crystal, symmetry, theory, result
Al5P4As, Imm2, r²SCAN, unit cell volume 419.9 Å³; number of formula units Z 2
AgCd2CCl, P4/mmm, MACE-MPA-0 (machine-learned potential), conventional cell volume (5 atoms) 96.37 Å³; volume per atom 19.27 Å³
Cd3Mg2Te5 (cadmium magnesium telluride), R3m, r²SCAN+rVV10, unit cell volume (hexagonal axes) 1024 Å³; number of formula units Z 3; volume per atom 34.12 Å³
Sr4Ag, Fdd2, PET-OMAD-S (machine-learned potential), unit cell volume (40 atoms) 1872 Å³
Hf-Ir-Al compound Hf3Ir4Al, P4/mmm, PBEsol, cell volume (8 atoms) 129.0 Å³; volume per atom 16.12 Å³
IrGe2 (iridium germanide), Fm-3m, sX-LDA, volume of the conventional unit cell (Z = 4) 200.3 Å³; volume per atom 16.69 Å³
zinc-blende InP, F-43m, PET-OMat-S+D3(BJ) (machine-learned potential), conventional cell volume 204.5 Å³; number of formula units Z 4
SrSbAsO6, P312, AM05, unit-cell volume 123.9 Å³; number of formula units Z 1; volume per atom 13.76 Å³
WPtS4 (tungsten platinum sulfide), P2/m, LDA, cell volume 105.1 Å³; number of formula units Z 1
In4Se3S2, C2/m, r²SCAN+rVV10, unit cell volume (18 atoms) 438.3 Å³
DyV2Ga4, I4/mmm, r²SCAN, unit-cell volume 231.1 Å³; number of formula units Z 2
delta′-Ti2N, -, PET-MAD-S 1.6 (machine-learned potential), cell volume (12 atoms) 150.8 Å³; volume per atom 12.57 Å³